Calculated properties

r²SCAN+rVV10 predicts that Bi2Hg3S2Cl8 (#12) has a field gradient Vzz (Bi) of -6.58 ×10²¹ V/m², a quadrupole coupling size (Bi) of 67.1 MHz, a highest NQR line (Bi) of 11.1 MHz, a field gradient Vzz (S) of -8.55 ×10²¹ V/m² and a field gradient's asymmetry (S) of 0.23.
r²SCAN+rVV10 predicts that BaPd2Sb2 (#139) has a field gradient Vzz (Ba) of 1.73 ×10²¹ V/m², a field gradient's asymmetry (Ba) of 0.00, a quadrupole coupling size (Ba) of 9.86 MHz and a highest NQR line (Ba) of 4.93 MHz.
r2SCAN gives Ag6Ga2Sn (#15) a field gradient Vzz (Ga) of 6.09 ×10²¹ V/m², a field gradient's asymmetry (Ga) of 0.94, a quadrupole coupling size (Ga) of 25.2 MHz, a highest NQR line (Ga) of 14.3 MHz, a field gradient Vzz (Sn) of -9.48 ×10²¹ V/m² and a field gradient's asymmetry (Sn) of 0.87.
r2SCAN predicts that ScHfAu2Ga2 (P-6m2) has a field gradient Vzz (Sc) of -2.54 ×10²¹ V/m², a field gradient's asymmetry (Sc) of 0.00, a quadrupole coupling size (Sc) of 13.5 MHz, a highest NQR line (Sc) of 2.89 MHz, a field gradient Vzz (Hf) of -7.53 ×10²¹ V/m² and a field gradient's asymmetry (Hf) of 0.00.
r2SCAN gives AgZn2MnS4 (#121) a field gradient Vzz (Mn) of -2.74 ×10²¹ V/m², a field gradient's asymmetry (Mn) of 0.00, a quadrupole coupling size (Mn) of 21.8 MHz, a highest NQR line (Mn) of 6.55 MHz, a field gradient Vzz (S) of -1.14 ×10²¹ V/m² and a field gradient's asymmetry (S) of 0.20.
r2SCAN predicts that Cu5GaGe (Cmcm) has a field gradient Vzz (Ga) of 10.8 ×10²¹ V/m², a field gradient's asymmetry (Ga) of 0.44, a quadrupole coupling size (Ga) of 44.6 MHz, a highest NQR line (Ga) of 23.0 MHz, a field gradient Vzz (Ge) of 5.20 ×10²¹ V/m² and a field gradient's asymmetry (Ge) of 0.42.
r2SCAN predicts that PbPd2Pa2S6 (#2) has a field gradient Vzz (Pb) of 9.40 ×10²¹ V/m², a field gradient's asymmetry (Pb) of 0.64, a field gradient Vzz (Pa) of 13.4 ×10²¹ V/m² and a field gradient's asymmetry (Pa) of 0.56.
r²SCAN+U gives AgCdFeF6 (#102) a field gradient Vzz (Ag) of -3.09 ×10²¹ V/m², a field gradient's asymmetry (Ag) of 0.75, a field gradient Vzz (Cd) of 3.09 ×10²¹ V/m², a field gradient's asymmetry (Cd) of 0.19, a field gradient Vzz (Fe) of 1.52 ×10²¹ V/m² and a field gradient's asymmetry (Fe) of 0.17.
r²SCAN+U predicts that CsFeAlF6 (#62) has a field gradient Vzz (Al) of 1.52 ×10²¹ V/m², a field gradient's asymmetry (Al) of 0.12, a quadrupole coupling size (Al) of 5.39 MHz and a highest NQR line (Al) of 1.61 MHz.
r2SCAN gives Ti2WFe (P4/mmm) a field gradient Vzz (Ti) of 0.54 ×10²¹ V/m², a field gradient's asymmetry (Ti) of 0.00, a quadrupole coupling size (Ti) of 3.21 MHz, a highest NQR line (Ti) of 0.687 MHz, a field gradient Vzz (W) of 9.95 ×10²¹ V/m² and a field gradient's asymmetry (W) of 0.00.
r²SCAN+U gives Ni2InO4 (#227) a field gradient Vzz (Ni) of -0.08 ×10²¹ V/m², a field gradient's asymmetry (Ni) of 0.00, a quadrupole coupling size (Ni) of 0.311 MHz, a highest NQR line (Ni) of 0.156 MHz, a field gradient Vzz (In) of 0.00 ×10²¹ V/m² and a field gradient Vzz (O) of 1.70 ×10²¹ V/m².
r2SCAN gives SrAu2Si2 (#139) a field gradient Vzz (Sr) of 3.42 ×10²¹ V/m², a field gradient's asymmetry (Sr) of 0.00, a quadrupole coupling size (Sr) of 25.2 MHz, a highest NQR line (Sr) of 4.20 MHz, a field gradient Vzz (Si) of -3.43 ×10²¹ V/m² and a field gradient's asymmetry (Si) of 0.00.
r2SCAN gives Fe2TiGa (#123) a field gradient Vzz (Fe) of -2.42 ×10²¹ V/m², a field gradient's asymmetry (Fe) of 0.28, a field gradient Vzz (Ti) of -0.19 ×10²¹ V/m², a field gradient's asymmetry (Ti) of 0.00, a quadrupole coupling size (Ti) of 1.11 MHz and a highest NQR line (Ti) of 0.238 MHz.
r2SCAN gives La2RhZn6 (#164) a field gradient Vzz (La) of 0.75 ×10²¹ V/m², a field gradient's asymmetry (La) of 0.00, a quadrupole coupling size (La) of 3.73 MHz, a highest NQR line (La) of 0.800 MHz, a field gradient Vzz (Rh) of 2.77 ×10²¹ V/m² and a field gradient's asymmetry (Rh) of 0.00.
r2SCAN gives TiNbCP (P-6m2) a field gradient Vzz (Ti) of -0.21 ×10²¹ V/m², a field gradient's asymmetry (Ti) of 0.00, a quadrupole coupling size (Ti) of 1.26 MHz, a highest NQR line (Ti) of 0.271 MHz, a field gradient Vzz (Nb) of -1.27 ×10²¹ V/m² and a field gradient's asymmetry (Nb) of 0.00.
r²SCAN+U+rVV10 gives Ti2I2BrCl (#31) a field gradient Vzz (Br) of 2.27 ×10²¹ V/m², a field gradient's asymmetry (Br) of 0.86, a quadrupole coupling size (Br) of 16.9 MHz, a highest NQR line (Br) of 9.47 MHz, a field gradient Vzz (Cl) of -2.91 ×10²¹ V/m² and a field gradient's asymmetry (Cl) of 0.53.
r2SCAN predicts that TbCuAl (#189) has a field gradient Vzz (Al) of 0.64 ×10²¹ V/m², a field gradient's asymmetry (Al) of 0.08, a quadrupole coupling size (Al) of 2.27 MHz and a highest NQR line (Al) of 0.680 MHz.
r²SCAN+U predicts that Pu2BrF4 (R-3m) has a field gradient Vzz (Br) of 2.42 ×10²¹ V/m², a field gradient's asymmetry (Br) of 0.54, a quadrupole coupling size (Br) of 18.1 MHz and a highest NQR line (Br) of 9.47 MHz.
r²SCAN+rVV10 predicts that Pb(NH3)2Br2 (#12) has a field gradient Vzz (Br) of -11.4 ×10²¹ V/m², a field gradient's asymmetry (Br) of 0.07, a quadrupole coupling size (Br) of 85.1 MHz and a highest NQR line (Br) of 42.6 MHz.
r²SCAN+rVV10 predicts that Fr5NaI6 (#12) has a field gradient Vzz (Na) of 0.191 ×10²¹ V/m², a field gradient's asymmetry (Na) of 0.05, a quadrupole coupling size (Na) of 0.481 MHz and a highest NQR line (Na) of 0.241 MHz.
r²SCAN+rVV10 predicts that Rb2PbMgCl6 (#225) has a field gradient Vzz (Rb) of 0.00 ×10²¹ V/m², a field gradient Vzz (Pb) of 0.00 ×10²¹ V/m², a field gradient Vzz (Mg) of 0.00 ×10²¹ V/m², a field gradient Vzz (Cl) of 7.35 ×10²¹ V/m², a field gradient's asymmetry (Cl) of 0.00 and a quadrupole coupling size (Cl) of 14.5 MHz.
r2SCAN predicts that La3Ni6Rh2Pt (#166) has a field gradient Vzz (Ni) of 3.11 ×10²¹ V/m², a field gradient's asymmetry (Ni) of 0.61, a quadrupole coupling size (Ni) of 12.2 MHz, a highest NQR line (Ni) of 6.46 MHz, a field gradient Vzz (Rh) of -5.17 ×10²¹ V/m² and a field gradient's asymmetry (Rh) of 0.00.
r2SCAN gives Mg3Pt4Al (#123) a field gradient Vzz (Al) of -0.35 ×10²¹ V/m², a field gradient's asymmetry (Al) of 0.00, a quadrupole coupling size (Al) of 1.24 MHz and a highest NQR line (Al) of 0.372 MHz.
r2SCAN predicts that YNi4Sb2 (#136) has a field gradient Vzz (Sb) of 12.7 ×10²¹ V/m², a field gradient's asymmetry (Sb) of 0.69, a quadrupole coupling size (Sb) of 167 MHz and a highest NQR line (Sb) of 46.6 MHz.